Formula & Space group & System & Functional & r2SCAN electronic specific heat coefficient γ, including any spin-orbit correction [mJ/(mol K²)] \\
\hline
Ti3ON & Imm2 & spin-orbit: if heavy & r2SCAN with the coupling to phonons & 12.37 \\